{"compound": "tetragonal ZrNbMo", "space_group": "I4mm", "method": "r2SCAN meta-GGA", "ΔHf [eV atom⁻¹]": -0.02}
{"compound": "W2Se3S", "space_group": "P63/mmc", "method": "r2SCAN meta-GGA", "ΔHf [eV atom⁻¹]": -0.68}
{"compound": "monoclinic Ag2F5", "space_group": "C2/m", "method": "r2SCAN meta-GGA", "ΔHf [eV atom⁻¹]": -1.25}
{"compound": "hexagonal Nd5Sb3", "space_group": "P63/mcm", "method": "r2SCAN meta-GGA", "ΔHf [eV atom⁻¹]": -1.15}
{"compound": "rhombohedral K3SbSe3S", "space_group": "R3c", "method": "r2SCAN+rVV10", "ΔHf [eV atom⁻¹]": -1.04}
{"compound": "monoclinic KNiO2", "space_group": "P21/c", "method": "r2SCAN+U", "ΔHf [eV atom⁻¹]": -1.20}
{"compound": "HfTiAs2Te2", "space_group": "Imm2", "method": "r2SCAN meta-GGA", "ΔHf [eV atom⁻¹]": -0.82}
{"compound": "TlInS2-III", "space_group": "P63/mmc", "method": "r2SCAN+rVV10", "ΔHf [eV atom⁻¹]": -0.71}